cubic barium metastannate, O_i defect by r²SCAN with HSE06 band edges → ZPL position for electron capture by a center of charge +1 1.79 eV, lattice reorganization energy λ (e⁻ capture, initial q = +1) 0.81 eV, mean energy of the phonons coupled to electron capture by a center of charge +1 98 meV, lower bound on the Huang–Rhys factor S for electron capture in charge state +1 8.3, classical barrier for nonradiative electron capture in the +1 charge state 0.30 eV, free-to-bound emission peak (radiative electron capture, initial q = +1) 0.98 eV